First-principles data

According to r2SCAN, Sr3MgZn7 (space group Cmcm) has a volume of the unit cell of 1094 Å³, a number of atoms in the cell of 44 and a volume per atom of 24.86 Å³. According to SCAN+rVV10, Ba2HgO3 (space group R-3m) has a conventional cell volume (hexagonal axes, Z = 3) of 402.6 Å³ and a volume per atom of 22.37 Å³. At the r2SCAN level, Fe4Pt5Ni7 (space group Cmm2) shows a cell volume (Z = 2) of 402.8 Å³. According to r²SCAN+rVV10, VS (space group P6_3/mmc) has a cell volume V (Z = 2) of 61.84 Å³. At the WC level, TaSn (space group F-43m) shows a conventional cell volume (Z = 4) of 242.6 Å³. According to r2SCAN, Ca4OSe3 (space group Pmn2_1) has a unit cell volume of 445.6 Å³, a number of formula units Z of 2 and a volume per atom of 27.85 Å³. At the SevenNet-0 (machine-learned potential) level, Ge3S2Se (space group I4/mmm) shows a volume of the unit cell (Z = 2) of 256.0 Å³. At the PBEsol+D3 level, CuAgIn2Se2Te2 (space group P1) shows a unit cell volume of 222.2 Å³ and a number of atoms in the cell of 8. At the r2SCAN level, AlGaS2Te (space group Imm2) shows a volume of the conventional unit cell (Z = 4) of 516.5 Å³. According to PBEsol, Nb3CN2 (space group P-6m2) has a unit cell volume (Z = 1) of 64.97 Å³ and a volume per atom of 10.83 Å³. According to r2SCAN, H4MgCdO4 (space group P1) has a conventional cell volume (10 atoms) of 88.92 Å³. At the PET-OMAD-S (machine-learned potential) level, Sn3GeS6Se2 (space group C2/m) shows a unit cell volume of 544.7 Å³, a number of formula units Z of 2 and a volume per atom of 22.70 Å³.